First-principles data

compound  space group  theory  result
Rb2GeSi3O9  P63/m  r²SCAN  % change in a per 1% change in cell volume 0.40; per cent change in c-axis length for a unit-cell volume change of 1 per cent 0.19
ErMoO4Cl  C2/m  r²SCAN  % change in a per 1% change in cell volume 0.22; Δb/b (%) per 1% ΔV/V 0.35; per cent change in c-axis length for a unit-cell volume change of 1 per cent 0.40
tetragonal In$_2$Se$_2$S  I4$_1$md  r²SCAN+rVV10  % change in a per 1% change in cell volume 0.27; per cent change in c-axis length for a unit-cell volume change of 1 per cent 0.45
monoclinic CeB$_4$O$_6$(OH)$_2$Cl  Cc  r²SCAN+U  % change in a per 1% change in cell volume 0.25; Δb/b (%) per 1% ΔV/V 0.23; per cent change in c-axis length for a unit-cell volume change of 1 per cent 0.50